DFT results

We ran SCAN+rVV10 on BaVO<sub>2</sub>H (P4/mmm) (remark: other calculations of this phase find no net moment) and found that its total magnetic moment per formula unit is 2.0 μB.
When RbNaCd<sub>3</sub>O<sub>4</sub> (rubidium sodium cadmium oxide) (Cm) is calculated with DFT-r2SCAN, the total magnetic moment per formula unit is 0.00 μB.
When Gd<sub>3</sub>NCl<sub>6</sub> (P-1) is calculated with DFT-r2SCAN, the total magnetic moment per formula unit is 0.00 μB.
When CsKMn2N4 (F-43m) is calculated with DFT-r2SCAN, the total magnetic moment per formula unit is 0.00 μB.
When intermetallic Ti<sub>4</sub>Ir<sub>3</sub> (I4/mmm) is calculated with DFT-r2SCAN (remark: the magnetic order is undecided), the total magnetic moment per formula unit is 0.68 μB.
When RaPoO3 (R3m) is calculated with r2SCAN+rVV10, the total magnetic moment per formula unit is 0.00 μB.
We ran DFT-PBEsol on PrAlO3 (R-3c) (remark: other calculations of this phase find no net moment) and found that its total magnetic moment per formula unit is 2.0 μB.
We ran DFT-r2SCAN on LiCu<sub>2</sub>O<sub>3</sub> (lithium copper oxide) (Cc) and found that its total magnetic moment per formula unit is 0.00 μB.